compound; symmetry; method; T_ord (mean field) [K]; Θ_CW [K]; magnon bandwidth W [meV]; max. magnon speed [km s⁻¹]; lowest spin-wave speed c_min [km s⁻¹]; lab value
tetragonal MnRb2F5; P4/mmm, No. 123; r²SCAN+U; 171; -174; 22; 14; 0.84; Curie-Weiss temperature = -400 K (magnetic susceptibility)